| Compound | Space group | System | Theory | Remark | Result |
|---|---|---|---|---|---|
| Pb4CGe3 | P-4m2 | +3% biaxial strain in the (001) plane | hybrid DFT (HSE06) | - | lowest zone-center optical phonon frequency (negative if imaginary) 30.84 cm⁻¹ |
| Na₃Li₃In₂F₁₂ garnet | - | - | DFT (r2SCAN) | - | Na-projected mean phonon frequency 162 cm⁻¹; Li-projected mean phonon frequency 452 cm⁻¹; In-projected mean phonon frequency 181 cm⁻¹; F-projected mean phonon frequency 272 cm⁻¹ |
| Ni₂S₂ClI | Pmm2 | - | vdW-DF-C09 | - | atomic volume 20.0 Å³/atom |
| Y₈AgGe₃Te₄ | R3̄m | - | r2SCAN+rVV10 | - | intensity reflection coefficient at 450 nm 34 %; intensity reflection coefficient at 550 nm 37 %; intensity reflection coefficient at 633 nm 37 %; intensity reflection coefficient at 650 nm 37 % |
| Zr₅Zn₃In | P6₃/mcm | - | DFT (r2SCAN) | - | number of electrons in occupied 5p states per In atom 2.6; DOS-weighted average of E − EF over occupied In 5p states -3.07 eV |
| CuGa₃As₂Se₂ | P4̄m2 | V_Cu | r2SCAN with HSE06 band edges | - | acceptor level (−/0) above Ev 0.05 eV; acceptor level (−/0) below Ec 0.92 eV |
| sinoite (Si₂N₂O) | - | C_N-V_O complex | DFT (r2SCAN) | - | double donor level (+/2+) above Ev -0.04 eV; donor level (0/+) above Ev 1.16 eV; acceptor level (−/0) above Ev 2.07 eV; double acceptor level (2−/−) above Ev 5.68 eV |
| PbS | Pnma | hole transport | HSE06 with spin–orbit coupling | - | max. power factor/τ (Seebeck magnitude ≥ 100 μV/K, T = 300 K) 11 ×10¹⁰ W/(m K² s); max. power factor/τ (Seebeck magnitude ≥ 100 μV/K, T = 600 K) 41 ×10¹⁰ W/(m K² s) |
| Hf₃NbFe₄ | P4/mmm | - | DFT (r2SCAN) | - | total DOS at the Fermi energy calculated with SOC 0.48 per eV per atom; binding energy per atom relative to free atoms (SOC included) 5.45 eV atom⁻¹ |
| film of Al₂O₃(0001) [R3̄c] on CaO(100) [Fm3̄m] | - | - | r2SCAN+rVV10 with HSE06 band edges | - | valence band offset (film relative to the substrate) -2.06 eV; conduction band offset (film relative to the substrate) 0.821 eV |
| Ba₂Gd₂O₅(100) surface | P4mm | Gd₂O₃ termination above Ba₂O₂, from the bulk band edges | hybrid DFT (HSE06) | - | surface electron affinity χ 0.86 eV |
| Li₂InIO₆ | R3 | - | DFT (r2SCAN) | - | electron DOS mass mde 0.50 mₑ; effective DOS Nc (T = 300 K) 8.8e+18 cm⁻³; energy separation between the two lowest conduction bands 4.57 eV; effective hole mass 4.8 mₑ; hole density-of-states effective mass 9.9 mₑ; Nv at room temperature 7.8e+20 cm⁻³ |
| Cs2Rb3TlBr6 | C2/m | - | r2SCAN+rVV10 | - | electric field gradient (EFG) Vzz at cesium nuclei 1.33 ×10²¹ V/m²; EFG asymmetry parameter η at the Cs site 0.90; absolute value of eQV_zz/h at the cesium nucleus 0.110 MHz; highest Cs NQR frequency 0.022 MHz; electric field gradient (EFG) Vzz at thallium nuclei 1.59 ×10²¹ V/m²; EFG asymmetry parameter η at the Tl site 0.95 |
| Tb₃Mn₃Ga₂Si | P6̄2m | - | DFT (r2SCAN) | - | maximum phonon frequency 287 cm⁻¹; arithmetic mean of the phonon frequencies 145 cm⁻¹; θD (from mean phonon frequency) 278 K; largest phonon band gap 56 cm⁻¹; ZPE 27.0 meV/atom; cv at 298 K 0.265 J g⁻¹ K⁻¹ |
| MgSc₂TiO | P4/mmm | at the lattice parameters of MgSc₂ZrO | DFT-PBEsol | - | DOS within ~0.2 eV of EF 0.745 states/eV per atom |
| Ta₃Ru₅B₂ | P4/mbm | hole transport | r2SCAN with spin–orbit coupling | The undoped crystal's own electrons and holes change the coefficient by 10 μV/K or more up to 10²¹ per cm³ at 300 K, up to 10²¹ at 600 K and up to 10²¹ at 900 K, and the second set's often at heavier doping and lower temperature too. Those values, of which some even have their sign reversed, hang on the overlap, and on giving electrons and holes the same relaxation time. r2SCAN can close a real gap. HSE06 gives these bands no gap | absolute Seebeck coefficient S(T = 600 K) at doping level N = 1e+18 cm⁻³ -5 μV K⁻¹; absolute Seebeck coefficient S(T = 600 K) at doping level N = 1e+19 cm⁻³ -5 μV K⁻¹; absolute Seebeck coefficient S(T = 600 K) at doping level N = 1e+20 cm⁻³ -5 μV K⁻¹; absolute Seebeck coefficient S(T = 600 K) at doping level N = 1e+21 cm⁻³ -3 μV K⁻¹ |